DFT results

formula, space group, method, result
La8SbP3Te4, R-3m, r²SCAN+rVV10, V_zz(Sb) 1.83 ×10²¹ V/m²; electric field gradient asymmetry η at the antimony nucleus 0.00; absolute value of eQV_zz/h at the antimony nucleus 24.0 MHz; highest Sb NQR frequency 7.21 MHz; V_zz(P) 0.38 ×10²¹ V/m²; electric field gradient asymmetry η at the phosphorus nucleus 0.26
tetragonal AlGa3Zn4Ca2, #115, r2SCAN, V_zz(Ca) 1.22 ×10²¹ V/m²; electric field gradient asymmetry η at the calcium nucleus 0.26; absolute value of eQV_zz/h at the calcium nucleus 1.20 MHz; highest Ca NQR frequency 0.256 MHz; V_zz(Al) -1.69 ×10²¹ V/m²; electric field gradient asymmetry η at the aluminum nucleus 0.00
orthorhombic NiZr3O, #63, r2SCAN, V_zz(Ni) -5.29 ×10²¹ V/m²; electric field gradient asymmetry η at the nickel nucleus 0.77; absolute value of eQV_zz/h at the nickel nucleus 20.7 MHz; highest Ni NQR frequency 11.3 MHz; V_zz(O) -1.05 ×10²¹ V/m²; electric field gradient asymmetry η at the oxygen nucleus 0.27
MgTi5Pt6, Immm, r2SCAN, V_zz(Mg) -0.23 ×10²¹ V/m²; electric field gradient asymmetry η at the magnesium nucleus 0.54; absolute value of eQV_zz/h at the magnesium nucleus 1.11 MHz; highest Mg NQR frequency 0.316 MHz